Bi4NbO7Cl3 [Cm] | r²SCAN+D4 | cell volume V (30 atoms) 507.6 Å³
orthorhombic silica (SiO2) [Imma, #74] | HSE06 | unit cell volume (24 atoms) 269.8 Å³
hexagonal BiSbSe4 [P-6m2, #187] | PET-MAD-S 1.6 (machine-learned potential) | cell volume V 160.5 Å³ | number of formula units Z 1 | volume per atom 26.75 Å³
monoclinic Na2BiScTe4 [P2/m, #10] | r²SCAN+rVV10 | cell volume V (8 atoms) 243.8 Å³
monoclinic Ge4SSeTe2 [Cm, #8] | PBEsol | cell volume V 373.9 Å³ | number of atoms in the cell 16
rhombohedral copper chromium disulfide (CuCrS2) [R-3m, #166] | MACE-MPA-0 (machine-learned potential) | unit cell volume (hexagonal axes, Z = 3) 223.7 Å³ | volume per atom 18.64 Å³
orthorhombic TaTiRu10 [Pmmm, #47] | SevenNet-0 (machine-learned potential) | unit cell volume 174.6 Å³ | number of formula units Z 1 | volume per atom 14.55 Å³
rhombohedral CaBi2TiO6 [R3, #146] | r2SCAN | conventional cell volume (hexagonal axes) 422.7 Å³ | number of formula units Z 3
cotunnite-type barium hydride | PBEsol | cell volume (Z = 4) 210.0 Å³
Nb2SiN [P4/mmm] | PET-OMat-S (machine-learned potential) | unit-cell volume 56.76 Å³ | number of atoms in the cell 4
KAl2SbO6 [C2/m] | r2SCAN | cell volume 1719 Å³ | number of formula units Z 14
orthorhombic HfMo5 [Cmmm, #65] | r2SCAN | conventional cell volume (Z = 2) 196.2 Å³